Calculated properties

## TaNi2Ru (space group P4/mmm), 99Ru Mössbauer spectrum
r2SCAN results
ruthenium isomer shift referenced to metallic ruthenium: 0.00 mm/s
quadrupole coupling eQV_zz at the Ru site: -0.54 mm/s
Vzz(Ru): -6.99 ×10²¹ V/m²
EFG asymmetry parameter η at the Ru site: 0.00

## RuRh2Pt6 (space group C2/m), 99Ru Mössbauer spectrum
r2SCAN results
ruthenium isomer shift referenced to metallic ruthenium: -0.39 mm/s
quadrupole coupling eQV_zz at the Ru site: 0.08 mm/s
Vzz(Ru): 1.02 ×10²¹ V/m²
EFG asymmetry parameter η at the Ru site: 0.90